Simulation summary

VTaC₂ (P4/mmm); SevenNet-l3i5 (machine-learned potential); unit cell volume 41.55 Å³; number of atoms in the cell 4
BaCa₂PAs (P4mm); DFT-PBEsol; cell volume V 175.6 Å³; number of atoms in the cell 5
Fe₄ZnGa₃Al₄ (Imm2); DFT-PBEsol; unit cell volume 299.4 Å³; number of atoms in the cell 24
NaCaAgHgAs2 (P21/m); DFT-PBEsol; conventional cell volume (Z = 2) 259.4 Å³
La₉InGe₃S₂₁ (R3); DFT-r2SCAN; cell volume (hexagonal axes, 204 atoms) 4945 Å³
fluorite-type PtSn₂ (Fm3̄m); MACE-MPA-0 (machine-learned potential); volume of the unit cell 282.3 Å³; number of formula units Z 4
Ca2AuGe (P21/m); DFT-r2SCAN; unit cell volume (Z = 2) 201.7 Å³
Al₂Ge₃N₄ (P2₁/m); DFT-r2SCAN; cell volume V 473.0 Å³; number of atoms in the cell 36
Dy2MnSbO7 (Imma); r2SCAN+U; volume of the conventional unit cell 533.7 Å³; number of atoms in the cell 44
Fe₃ReO₈ (P1); DFT-HSE06; cell volume 200.3 Å³; number of formula units Z 1
Ga₄AlP₂As₃ (R3m); DFT (LDA); unit cell volume (hexagonal axes) 635.0 Å³; number of atoms in the cell 30; volume per atom 21.17 Å³
FeSi-type ruthenium monosilicide (P2₁3); PET-OMAD-S (machine-learned potential); conventional cell volume 103.0 Å³; number of atoms in the cell 8
CAsOF₇ (P1̄); rev-vdW-DF2; unit-cell volume (Z = 2) 275.4 Å³
LaGa₂ (P6/mmm); AM05; volume of the unit cell (Z = 1) 69.23 Å³
CaZrN₂ (P4/nmm); DFT-HSE06; conventional cell volume (Z = 2) 127.8 Å³
Cd₃Se₂S (F222); Stillinger-Weber (force field); unit-cell volume (Z = 4) 641.0 Å³; volume per atom 26.71 Å³
Ge2Bi2Te5 (Cm); DFT-PBEsol (remark: doubtful: the k-mesh, or the interpolation on it, may be too coarse); cell volume 568.9 Å³; number of formula units Z 2; volume per atom 31.61 Å³
KBaZrNbO₆ (F4̄3m); DFT-PBEsol; unit cell volume 547.7 Å³; number of atoms in the cell 40
CsSi (cesium monosilicide) (C2/c); r2SCAN+rVV10; unit cell volume (Z = 16) 1226 Å³
SrZn2As2 (I4/mmm); PET-OMAD-S (machine-learned potential); volume of the unit cell (Z = 2) 209.8 Å³; volume per atom 20.98 Å³
SbOBr (P4/nmm); r2SCAN+rVV10; unit cell volume 118.5 Å³; number of formula units Z 2
YCuS₂ (C2/m); PET-OMAD-S (machine-learned potential); conventional cell volume (16 atoms) 316.2 Å³
K₂SbNbO₆ (Fm3̄m); SevenNet-l3i5 (machine-learned potential); volume of the conventional unit cell 524.6 Å³; number of formula units Z 4
ZrPdPt2 (Cmcm); DFT-r2SCAN; unit-cell volume 260.2 Å³; number of formula units Z 4
CsSbBr₆ (R3̄m); r2SCAN+rVV10; unit cell volume (hexagonal axes, 24 atoms) 839.8 Å³
Sr2ScNbO6 (C2/c); DFT-PBEsol; volume of the conventional unit cell (Z = 4) 516.0 Å³
Ag₂NiRhO₄ (P2/m); r2SCAN+U; conventional cell volume 98.24 Å³; number of atoms in the cell 8
Sr₄Zr₃O₁₀ (Pbca); DFT-r2SCAN; unit cell volume 988.0 Å³; number of formula units Z 4
Sc2Ni2In (Cmmm); DFT-PBEsol; cell volume V 169.7 Å³; number of formula units Z 2
InAlGaAs₃ (C222₁); DFT-r2SCAN; volume of the conventional unit cell 590.2 Å³; number of formula units Z 4
Ni4CdB4 (Pmmn); DFT-r2SCAN; cell volume V (Z = 2) 166.3 Å³
ahrensite (iron orthosilicate); PET-OMat-S (machine-learned potential); conventional cell volume 576.9 Å³; number of atoms in the cell 56